DFT results

Crystal	Method	Result
tetragonal BaO2(001) grown on cubic FeS2(100)	r2SCAN+rVV10 with HSE06 band edges	valence-band edge of BaO2 above that of FeS2 0.316 eV; conduction-band edge of BaO2 above that of FeS2 1.93 eV
P21/c Ba3As14(010) on Cmc21 ZrGeTe4(010)	r2SCAN+rVV10 with HSE06 band edges	valence-band edge of Ba3As14 above that of ZrGeTe4 -0.889 eV; conduction-band edge of Ba3As14 above that of ZrGeTe4 0.231 eV
R-3m Ca2PI(10-14) on I-42d CuInSe2(110)	r2SCAN+rVV10 with HSE06 band edges	valence-band edge of Ca2PI above that of CuInSe2 -0.318 eV; conduction-band edge of Ca2PI above that of CuInSe2 1.27 eV
Fd-3m CoAl2O4(110) on Pnma YScO3(001)	r2SCAN+rVV10 with HSE06 band edges	valence-band edge of CoAl2O4 above that of YScO3 1.19 eV; conduction-band edge of CoAl2O4 above that of YScO3 -0.0204 eV